Computed values

| crystal | space group | case | functional | remark | result |
|---|---|---|---|---|---|
| alpha-lithium nitridovanadate | - | holes | HSE06+SOC | - | S (300 K, doping 1e+18 cm⁻³) 522 μV K⁻¹; S (300 K, doping 1e+19 cm⁻³) 325 μV K⁻¹; S (300 K, doping 1e+20 cm⁻³) 146 μV K⁻¹; S (300 K, doping 1e+21 cm⁻³) 39 μV K⁻¹ |
| ordered Hf0.5Ti0.5O2 | I-4m2 | electrons | r²SCAN+SOC | - | S (300 K, doping 1e+18 cm⁻³) -567 μV K⁻¹; S (300 K, doping 1e+19 cm⁻³) -370 μV K⁻¹; S (300 K, doping 1e+20 cm⁻³) -183 μV K⁻¹; S (300 K, doping 1e+21 cm⁻³) -38 μV K⁻¹ |
| CuIn3P2S2 | P-4m2 | holes | HSE06+SOC | - | S (300 K, doping 1e+18 cm⁻³) 577 μV K⁻¹; S (300 K, doping 1e+19 cm⁻³) 382 μV K⁻¹; S (300 K, doping 1e+20 cm⁻³) 210 μV K⁻¹; S (300 K, doping 1e+21 cm⁻³) 58 μV K⁻¹ |
| tin vanadium oxide SnV4O12 | C2 | holes | r²SCAN+SOC | The holes are so heavy that they may hop rather than move in bands, which the calculation assumes | S (300 K, doping 1e+18 cm⁻³) 721 μV K⁻¹; S (300 K, doping 1e+19 cm⁻³) 523 μV K⁻¹; S (300 K, doping 1e+20 cm⁻³) 326 μV K⁻¹; S (300 K, doping 1e+21 cm⁻³) 139 μV K⁻¹ |
| CdI2-type magnesium iodide | - | holes | r²SCAN+SOC | - | S (300 K, doping 1e+18 cm⁻³) 561 μV K⁻¹; S (300 K, doping 1e+19 cm⁻³) 366 μV K⁻¹; S (300 K, doping 1e+20 cm⁻³) 190 μV K⁻¹; S (300 K, doping 1e+21 cm⁻³) 64 μV K⁻¹ |
| Ca3PN | Pm-3m | electrons | r²SCAN+SOC | - | S (300 K, doping 1e+18 cm⁻³) -443 μV K⁻¹; S (300 K, doping 1e+19 cm⁻³) -250 μV K⁻¹; S (300 K, doping 1e+20 cm⁻³) -90 μV K⁻¹; S (300 K, doping 1e+21 cm⁻³) -24 μV K⁻¹ |
| strontium lanthanum tantalum oxide Sr2LaTaO6 | P21/c | electrons | HSE06+SOC | - | S (300 K, doping 1e+18 cm⁻³) -471 μV K⁻¹; S (300 K, doping 1e+19 cm⁻³) -277 μV K⁻¹; S (300 K, doping 1e+20 cm⁻³) -114 μV K⁻¹; S (300 K, doping 1e+21 cm⁻³) -80 μV K⁻¹ |
| alpha-CaAlF5 | C2/c | electrons | r²SCAN+SOC | - | S (300 K, doping 1e+18 cm⁻³) -422 μV K⁻¹; S (300 K, doping 1e+19 cm⁻³) -230 μV K⁻¹; S (300 K, doping 1e+20 cm⁻³) -78 μV K⁻¹ |